At the r²SCAN level, Ca3La2Si4 in P21/c shows a conventional cell volume (18 atoms) of 472.0 Å³ and a volume per atom of 26.22 Å³.
According to PET-OMat-S (machine-learned potential), Pt<sub>5</sub>Os<sub>4</sub> in #139 has a unit cell volume of 271.5 Å³ and a number of atoms in the cell of 18.
At the r²SCAN level, Zr2NiIn in P4/mmm shows a volume of the conventional unit cell of 76.08 Å³ and a number of formula units Z of 1.
According to PBEsol, In<sub>3</sub>AlP<sub>3</sub>Bi in #160 has a volume of the unit cell (hexagonal axes) of 640.4 Å³ and a number of atoms in the cell of 24.
At the r²SCAN level, Nb<sub>2</sub>SeS in #25 shows a unit-cell volume (4 atoms) of 67.34 Å³ and a volume per atom of 16.84 Å³.
According to PBEsol, CaScSn6 in P4/mmm has a cell volume V of 197.3 Å³ and a number of atoms in the cell of 8.
According to Stillinger-Weber (force field), wurtzite CdTe has a cell volume V of 135.9 Å³ and a number of atoms in the cell of 4.
According to HSE06, KTl<sub>3</sub>Se<sub>2</sub>O<sub>6</sub> in #12 has a volume of the conventional unit cell (24 atoms) of 500.2 Å³ and a volume per atom of 20.84 Å³.
According to PBEsol+D3(BJ), HInSe2 in R3m (remark: doubtful) has a unit cell volume (hexagonal axes) of 269.7 Å³ and a number of atoms in the cell of 12.
At the r²SCAN level, BaAlO<sub>4</sub> in #2 shows a cell volume V of 373.2 Å³ and a number of formula units Z of 4.
According to r²SCAN, tetragonal CsN3 in I4/mcm has a volume of the unit cell of 349.4 Å³, a number of atoms in the cell of 16 and a volume per atom of 21.84 Å³.
According to PBEsol, Ni<sub>6</sub>ZrHf<sub>3</sub> in #8 has a unit cell volume (20 atoms) of 293.3 Å³.